Ac2SbTe in I41/amd by DFT (PBEsol) => unit cell volume 588.3 Å³, number of atoms in the cell 16
Hf3Rh6Zn2Ga in Immm by HSE06 hybrid DFT => unit cell volume (24 atoms) 363.8 Å³
YAlSe3 in R3m by rVV10 => unit cell volume (hexagonal axes, 15 atoms) 380.9 Å³, volume per atom 25.39 Å³
W9Zr in P-6m2 by DFT (PBEsol) => unit cell volume (10 atoms) 164.9 Å³, volume per atom 16.49 Å³
Mg2CdZnS4 in R3m by r2SCAN meta-GGA => unit cell volume (hexagonal axes) 430.5 Å³, number of atoms in the cell 24
γ-copper(I) iodide in F-43m by PET-OMat-S (machine-learned potential) => unit cell volume 222.8 Å³, number of formula units Z 4
SrMgPF in P63mc by r2SCAN meta-GGA => unit cell volume 167.7 Å³, number of atoms in the cell 8
rock-salt scandium bismuthide by DFT (PBEsol) => unit cell volume (Z = 4) 209.5 Å³